DFT results

crystal	space group	functional	remark	result
intermetallic Rh2FeGa	P4/mmm, #123	HSE	other calculations of this phase find no net moment	total spin moment 4.67 μB per formula unit
gadolinium gold telluride GdAuTe2	C2/m, #12	r²SCAN	-	magnetic moment 0.00 μB per formula unit
L12 Fe3Pt	Pm-3m, #221	GGA-PBE	-	net magnetic moment 8.41 μB/formula unit
intermetallic FePd2Ni	P2/m, #10	r²SCAN+SOC	another spin order may be lower	net moment 4.57 μB per formula unit